First-principles data

MgLaYAl in P4/nmm / r2SCAN / conventional cell volume (Z = 2) 219.9 Å³
Co2CrFe3O8 in R-3m / SevenNet-0 (machine-learned potential) (remark: not the ground state) / conventional cell volume (hexagonal axes, 42 atoms) 467.1 Å³
AgBO2 in C2/c / BLYP+D3(BJ) / conventional cell volume (16 atoms) 196.1 Å³
Zn2SnSiSbP3 in P1 / r2SCAN+rVV10 / conventional cell volume (8 atoms) 179.2 Å³
TaNbCN in C2/m / MACE-MPA-0 (machine-learned potential) / conventional cell volume 178.5 Å³ / number of formula units Z 4
γ′-TiCo3 / MEAM (force field) / conventional cell volume (Z = 1) 46.85 Å³
CdP3 in Pmmn / r2SCAN / conventional cell volume (8 atoms) 169.8 Å³ / volume per atom 21.22 Å³
YZn3N3 in P63/mmc / HSE06 / conventional cell volume 172.6 Å³ / number of atoms in the cell 14
Li3NbS2Se2 in Cmm2 / PET-OMat-S (machine-learned potential) / conventional cell volume (Z = 2) 474.0 Å³
Mg3Zr2 in R-3m / r2SCAN+SOC / conventional cell volume (hexagonal axes, 15 atoms) 349.9 Å³
MgZnGe2As4 in I-4 / WC / conventional cell volume 377.3 Å³ / number of atoms in the cell 16
La2PtPdAsP in Cm / PBEsol / conventional cell volume (24 atoms) 507.2 Å³
CoIr in P4/mmm / LDA / conventional cell volume (Z = 1) 23.73 Å³
In3Al2P2N2As in Pm / PBEsol / conventional cell volume 386.7 Å³ / number of formula units Z 2
VCrB in Ima2 / HSE06 / conventional cell volume (12 atoms) 115.8 Å³
NiCu2Al in P2/m / PBE / conventional cell volume (Z = 1) 48.51 Å³ / volume per atom 12.13 Å³